DFT results

FeO [C2/m, #12] | r2SCAN+U | effective electron mass at 3° to the c direction 0.35 m_e | effective electron mass in the b direction 0.36 m_e | electron eff. mass (3° off the (100) normal) 0.37 m_e
ZrTlCs2OF5 [I4mm, #107] | r2SCAN meta-GGA | electron effective mass in the ab plane 1.3 m_e | electron effective mass along the c axis 1.4 m_e
Bi2LaO4I [P4/mmm, #123] | r2SCAN meta-GGA | electron effective mass in the ab plane 0.19 m_e | electron effective mass along the c axis 0.61 m_e
K2SbSO4F3 [P212121, #19] | r2SCAN meta-GGA | electron m* (∥ a) 1.5 m_e | effective electron mass in the b direction 26 m_e
RbCrSe2O8 [P-3, #147] | r2SCAN meta-GGA | electron effective mass in the ab plane 5.2 m_e | electron effective mass along the c axis 38 m_e
TlCu2SnBr8 [P-1] | r2SCAN+rVV10 | conduction-band effective mass at 4° to the b direction 1.7 m_e | effective electron mass at 10° to the ab-plane normal 11 m_e | electron eff. mass (3° off the (100) normal) 37 m_e
MnAg3F7 [Cm, #8] | r2SCAN+U | effective electron mass at 7° to the c direction 24 m_e | electron eff. mass (7° off the (100) normal) 36 m_e | effective electron mass in the b direction 50 m_e
AlCoCu2Sr2O7 [Ima2, #46] | r2SCAN+U | electron effective mass along the c axis 2.7 m_e | effective electron mass in the b direction 2.8 m_e